Within PBEsol, In4GaAs5 (indium gallium arsenide) (space group Imm2, #44) (under uniaxial strain of -3% in the [100] direction) is found to have a lowest zone-centre optic mode frequency (negative when imaginary) of 42.64 cm-1.
Within PBEsol, the Sr-Pd compound Sr2Pd (space group Fm-3m, #225) is found to have a lowest zone-centre optic mode frequency (negative when imaginary) of 100.0 cm-1.
Mg2PtSi2 (magnesium platinum silicide) (space group P4/mbm, #127) was studied in PET-OMAD-S (machine-learned potential), where its lowest zone-centre optic mode frequency (negative when imaginary) equals 30.38 cm-1.
CaCu2Sn (space group R-3m) was studied in PET-MAD-S 1.6 (machine-learned potential), where its lowest zone-centre optic mode frequency (negative when imaginary) equals 35.59 cm-1.
Within PBEsol, AgGa3As2Se2 (space group P-4m2, #115) is found to have a lowest zone-centre optic mode frequency (negative when imaginary) of 33.00 cm-1.
Zr6Al3CN2 (space group C2/m, #12) was studied in PBEsol, where its lowest zone-centre optic mode frequency (negative when imaginary) equals 125.0 cm-1.
the Li-La-Pt-Sn compound LiLaPtSn (space group F-43m, #216) was studied in PET-OMAD-S (machine-learned potential), where its lowest zone-centre optic mode frequency (negative when imaginary) equals 72.29 cm-1.
Cd2Zn2SeS3 (space group C2, #5) was studied in HSE06, where its lowest zone-centre optic mode frequency (negative when imaginary) equals 64.04 cm-1.
Within rigid-ion Morse (force field), rutile GeO2 (space group P4_2/mnm, #136) ([001]–[110] shear strain: +3%) is found to have a lowest zone-centre optic mode frequency (negative when imaginary) of 212.8 cm-1.
Within MACE-MPA-0 (machine-learned potential), InSn (space group P63/mmc) (remark: doubtful: it relaxed to a cell whose proportions differ from the given one's by over 8%) is found to have a lowest zone-centre optic mode frequency (negative when imaginary) of 61.99 cm-1.
Te2As2S (space group R-3m) was studied in LDA, where its lowest zone-centre optic mode frequency (negative when imaginary) equals 54.50 cm-1.
PbRuTeO6 (space group P312, #149) (under 2.5 GPa pressure) was studied in MACE-MPA-0 (machine-learned potential), where its lowest zone-centre optic mode frequency (negative when imaginary) equals 76.35 cm-1.
Within MACE-MPA-0 (machine-learned potential), infinite-layer GdNiO2 is found to have a lowest zone-centre optic mode frequency (negative when imaginary) of 56.91 cm-1.
Within LDA, SiO2 (space group Ibam) (at 6 GPa) is found to have a lowest zone-centre optic mode frequency (negative when imaginary) of 208.9 cm-1.
SiSn (space group P6_3mc, #186) ((0001) in-plane biaxial strain of -1%) was studied in PBEsol, where its lowest zone-centre optic mode frequency (negative when imaginary) equals 28.32 cm-1.
NaCd2InSe3S (space group Cm, #8) (at the lattice parameters of NaCd2GaSe3S) was studied in PBEsol, where its lowest zone-centre optic mode frequency (negative when imaginary) equals 35.15 cm-1.
orthorhombic CuGeO3 (space group Pmma, #51) ((001) in-plane biaxial strain of +0.5%) was studied in MACE-MPA-0+D3(BJ) (machine-learned potential) (remark: not the ground state), where its lowest zone-centre optic mode frequency (negative when imaginary) equals 54.73 cm-1.
Within PET-OMat-S (machine-learned potential), BeHg3S4 (space group P-43m) is found to have a lowest zone-centre optic mode frequency (negative when imaginary) of 31.50 cm-1, a lattice thermal conductivity (κ_xx + κ_yy + κ_zz)/3 at 300 K of 1.026 W/(m·K) and a Tr(κ_L)/3 at 300 K with zero isotopic mass variance of 1.028 W/(m·K).
Sn3C5 (tin carbide) (space group P-43m, #215) was studied in r2SCAN, where its lowest zone-centre optic mode frequency (negative when imaginary) equals 150.0 cm-1.
Within PBEsol, NaRhS2 (sodium rhodium sulfide) (space group R-3m, #166) is found to have a lowest zone-centre optic mode frequency (negative when imaginary) of 127.6 cm-1.
Within PBEsol, the Ni-Co-Al compound NiCo2Al3 (space group P4/mmm, #123) is found to have a lowest zone-centre optic mode frequency (negative when imaginary) of 161.6 cm-1.
InN (indium nitride) (space group F-43m, #216) (-4.5% biaxial strain in (110), no Poisson relaxation) was studied in r2SCAN, where its lowest zone-centre optic mode frequency (negative when imaginary) equals 518.7 cm-1.
Within rVV10, HgGaF4 (mercury gallium fluoride) (space group P-1, #2) is found to have a lowest zone-centre optic mode frequency (negative when imaginary) of 30.34 cm-1.
Within PBEsol, Hg2Zn3S2Te3 (space group R3m) (+3% shear strain between [1-100] and [11-20]) (remark: doubtful: differences from other cells or methods may come from unequal k-meshes, smearings or other settings) is found to have a lowest zone-centre optic mode frequency (negative when imaginary) of 17.14 cm-1.